Simulation summary

We ran DFT-r2SCAN on Cs4 Ge3 Pb1 in #218 and found that its ΔEf is -0.34 eV atom⁻¹.